DFT results

Rh, +2% uniaxial strain parallel to [110] | PBEsol+DMFT | Sommerfeld coefficient γ 3.790 mJ/(mol K²) [lab value: unstrained Rh (Fm-3m): Sommerfeld coefficient = 4.9 mJ/(mol K²) (from 1.2 to 2.0 K data)]
TiSe [Pm-3m] | PBEsol+DMFT | Sommerfeld coefficient γ 1.886 mJ/(mol K²)
V2Fe3Ni4 [C2/m, #12] | PBEsol+DMFT | Sommerfeld coefficient γ 73.809 mJ/(mol K²)
PtNiRu2 [P4mm, #99] | PBEsol+DMFT | Sommerfeld coefficient γ 15.104 mJ/(mol K²)
Cu5Co6Ga [Cmmm, #65] | PBEsol+DMFT | Sommerfeld coefficient γ 214.8 mJ/(mol K²)
Ni3GaTe2 [P63/mmc], sheet, 2 layers | PBEsol+DMFT | Sommerfeld coefficient γ 10.410 mJ/(mol K²)
Al2Ni3In [R-3m, #166] | PBEsol+DMFT | Sommerfeld coefficient γ 10.014 mJ/(mol K²)
Ti3VRu2Si4 [Amm2], +3% uniaxial strain along [010] | PBEsol+DMFT | Sommerfeld coefficient γ 29.98 mJ/(mol K²)